First-principles data

Task: estimate the r²SCAN result for Pa2Ni9P (space group Immm, orthorhombic).
Answer: total spin moment 0.00 μB per formula unit

Q: What does r²SCAN give for Ca2PtGeP4 (space group P1, triclinic)?
A: The magnetic moment is 0.00 μB per formula unit.

Task: estimate the PBE result for LaAuIn2 (space group Cmcm, orthorhombic).
Answer: net moment 0.00 μB/formula unit

Task: estimate the r²SCAN result for Cs3AlCH2Te2 (space group Pbca, orthorhombic).
Answer: total magnetic moment 0.00 μB per formula unit

Task: estimate the rev-vdW-DF2 result for YCCl (space group C2/m).
Answer: total spin moment 0.00 μB/formula unit

Task: estimate the LDA result for MnSnN2 (space group I-42d) (remark: not the ground state).
Answer: magnetic moment per formula unit 4.92 μB

Task: estimate the r²SCAN result for monoclinic lithium carbonate.
Answer: magnetic moment 0.00 μB per formula unit

Task: estimate the r²SCAN result for Ni3PS4 (space group C2, monoclinic).
Answer: total spin moment 0.00 μB/formula unit

Task: estimate the r2SCAN+U+rVV10 result for CaMg14FeO16 (space group Pmmm, orthorhombic).
Answer: magnetic moment 0.00 μB per formula unit

Task: estimate the r²SCAN result for CoAg2Al2 (space group Fmmm, orthorhombic) (remark: another spin order may be lower).
Answer: total magnetic moment 1.91 μB per formula unit

Task: estimate the r²SCAN result for Lu3TaO7 (space group C222_1, orthorhombic).
Answer: total spin moment 0.00 μB per formula unit

Task: estimate the r2SCAN+U result for Li3Hf2V3O10 (space group P-1).
Answer: net magnetic moment 0.00 μB/formula unit

Q: What does r²SCAN give for Ti2N (dititanium nitride) (space group P-31m, trigonal)?
A: The net magnetisation is 0.00 μB per formula unit.

Q: What does r²SCAN give for Nb3Cd (space group P4/nmm, tetragonal)?
A: The total magnetic moment per formula unit is 0.00 Bohr magnetons.

Q: What does HSE06 give for Ga2V4O9 (space group P-3c1, trigonal)?
A: The magnetic moment is 0.00 μB per formula unit.

Q: What does r²SCAN give for schafarzikite-type MgSb2O4?
A: The total spin moment is 0.00 μB per formula unit.